Simulation summary

MACE-MPA-0+D3(BJ) (machine-learned potential) run on Mg₃Al₂SiO₈ in Cm finished: unit cell volume (Z = 2) = 281.8 Å³
HSEsol run on Ge₃SnSeTe₃ in P4/mmm finished: unit cell volume = 209.3 Å³, number of formula units Z = 1
LDA run on SnSi₇GeC₇ in R3m finished: unit cell volume (hexagonal axes) = 569.4 Å³, number of atoms in the cell = 48, volume per atom = 11.86 Å³
HSE06 run on SbB₄N₅ in I4̄ finished: unit cell volume (20 atoms) = 151.8 Å³, volume per atom = 7.591 Å³
LDA run on MgHgZn₄Te₆ in P3m1 finished: unit cell volume = 355.7 Å³, number of formula units Z = 1, volume per atom = 29.64 Å³
r²SCAN run on LN in Pca2₁ finished: unit cell volume (Z = 8) = 424.4 Å³, volume per atom = 10.61 Å³
PBE run on PtNi₃GeSi₃ in Pm finished: unit cell volume = 107.3 Å³, number of atoms in the cell = 8
r2SCAN+rVV10 run on Ta₃Te₂ in I4/mmm finished: unit cell volume = 223.4 Å³, number of formula units Z = 2, volume per atom = 22.34 Å³